First-principles data

r2SCAN+rVV10 gives Mo<sub>8</sub>BS<sub>16</sub>Br<sub>3</sub> (space group R3, rhombohedral) a volume of the conventional unit cell (hexagonal axes, 84 atoms) of 1689 Å³ and a volume per atom of 20.11 Å³.

DFT (r2SCAN) predicts that Ca<sub>2</sub>Y<sub>2</sub>O<sub>5</sub> (space group C2/m, monoclinic) has a volume of the conventional unit cell of 518.0 Å³ and a number of formula units Z of 4.

r2SCAN+U gives TlCa7YCu7F32 (space group P2) a volume of the conventional unit cell (Z = 1) of 656.2 Å³.

DFT (r2SCAN) predicts that Ca2Pt2Zn (space group Cmmm) has a volume of the conventional unit cell of 224.0 Å³ and a number of atoms in the cell of 10.

r2SCAN+U gives Li<sub>2</sub>FeSiO<sub>4</sub> (space group P2<sub>1</sub>/m, monoclinic) a volume of the conventional unit cell of 164.3 Å³ and a number of atoms in the cell of 16.

DFT-PBEsol gives NiGa<sub>4</sub> (space group P3<sub>1</sub>21, trigonal) a volume of the conventional unit cell of 236.4 Å³ and a number of formula units Z of 3.

DFT (r2SCAN) predicts that Ca<sub>3</sub>GeO (space group Imma, orthorhombic) has a volume of the conventional unit cell of 417.0 Å³ and a number of formula units Z of 4.

DFT (r2SCAN) predicts that L21 Fe<sub>2</sub>TiGa has a volume of the conventional unit cell (16 atoms) of 211.8 Å³.

DFT (r2SCAN) gives AlYSc<sub>2</sub>O<sub>6</sub> (space group R32, rhombohedral) a volume of the conventional unit cell (hexagonal axes, Z = 3) of 359.6 Å³.

r2SCAN+rVV10 gives KLiCdS<sub>2</sub> (space group C2/m, monoclinic) a volume of the conventional unit cell of 487.2 Å³ and a number of atoms in the cell of 20.

DFT-PBE predicts that CeRh<sub>6</sub>Sb (space group Fm-3m, cubic) has a volume of the conventional unit cell (32 atoms) of 512.6 Å³.

hybrid DFT (HSE06) gives TlSnI₃ (space group #148) a volume of the conventional unit cell (hexagonal axes, 30 atoms) of 1442 Å³.